Calculated properties

formula & symmetry & theory & result \\
\hline
NbCoRuGa & F$\bar{4}$3m, no. 216 & r2SCAN with spin–orbit coupling & magnetic anisotropy energy density -0.32 MJ/m³; magnetocrystalline anisotropy (MCA) -0.11 meV per magnetic atom \\
VIr$_3$Ga$_2$ & P4/mmm, no. 123 & r2SCAN with spin–orbit coupling & magnetic anisotropy energy density 0.73 MJ/m³; magnetocrystalline anisotropy (MCA) 0.38 meV per magnetic atom \\
La$_2$CrN$_3$ & Immm, no. 71 & r2SCAN with spin–orbit coupling & magnetic anisotropy energy density 0.24 MJ/m³; magnetocrystalline anisotropy (MCA) 0.14 meV per magnetic atom \\
RbFeTe$_2$ & C2/c, no. 15 & r2SCAN with spin–orbit coupling & magnetic anisotropy energy density 0.24 MJ/m³; magnetocrystalline anisotropy (MCA) 0.21 meV per magnetic atom \\
ZrMnIn5 & P4/mmm & r2SCAN with spin–orbit coupling & magnetic anisotropy energy density -1.13 MJ/m³; magnetocrystalline anisotropy (MCA) -1.1 meV per magnetic atom \\
Co$_3$Ni & P2$_1$/m, no. 11 & r2SCAN with spin–orbit coupling & magnetic anisotropy energy density 0.29 MJ/m³; magnetic hardness parameter κ 0.37; theoretical maximum energy product 432 kJ/m³; spin-only magnetisation 1.66 T \\
YFeGa5 & P4/mmm & r2SCAN with spin–orbit coupling & magnetic anisotropy energy density -0.32 MJ/m³; magnetocrystalline anisotropy (MCA) -0.25 meV per magnetic atom \\
Mg$_2$Co$_3$Si & R$\bar{3}$m, no. 166 & r2SCAN with spin–orbit coupling & magnetic anisotropy energy density 1.46 MJ/m³; magnetocrystalline anisotropy (MCA) 0.24 meV per magnetic atom \\
TaV$_2$Au$_2$ & I4/mmm, no. 139 & r2SCAN with spin–orbit coupling & magnetic anisotropy energy density 1.81 MJ/m³; magnetocrystalline anisotropy (MCA) 0.46 meV per magnetic atom \\